Computed values

C₇H₁₇Br₂MnNO₄ (No. 4) / r²SCAN+rVV10 / bulk modulus B: 15 GPa
Ru₄Rh₃Pt₂ (No. 12) / r2SCAN meta-GGA / bulk modulus B: 302 GPa
Y₄Sb₃As (No. 221) / DFT (PBEsol) / bulk modulus B: 69 GPa
SrRh6Ge3Si (P-6m2) / r2SCAN meta-GGA / bulk modulus B: 184 GPa
Mg₃Rh₄Zn (No. 166) / r2SCAN meta-GGA / bulk modulus B: 142 GPa
In₂PbCl₂Br₂ (No. 12) / rVV10 / bulk modulus B: 21 GPa
Hf₄Os₅Al (No. 123) / r2SCAN meta-GGA / bulk modulus B: 240 GPa
TaVAl₆ (No. 65) / PET-OMAD-S (machine-learned potential) / bulk modulus B: 126 GPa